First-principles data

## Bi3Sc10Te3 (P-62m)
r²SCAN results
hull distance: 75 meV atom⁻¹
atomization energy per atom: 4.18 eV atom⁻¹
density of states at the Fermi level: 0.50 per eV per atom
bare electronic specific heat coefficient γ: 18.7 mJ/(mol K²)
ρ: 6.43 g/cc
heat of formation with spin-orbit effects included: -0.783 eV atom⁻¹